First-principles data

| crystal | space group | functional | result |
|---|---|---|---|
| ORb | Immm, #71 | PBE | unit-cell volume 190.3 Å³; number of atoms in the cell 8; volume per atom 23.79 Å³ |
| AlMnNi6 | P4/mmm, #123 | SevenNet-l3i5 (machine-learned potential) | unit cell volume (Z = 1) 88.18 Å³ |
| Ti2NiAl3 | P63/mmc | PBEsol | cell volume V (Z = 2) 174.8 Å³; volume per atom 14.57 Å³ |
| O2Si | Pna2_1, #33 | non-SCC DFTB (tight binding) | unit cell volume (Z = 4) 167.2 Å³ |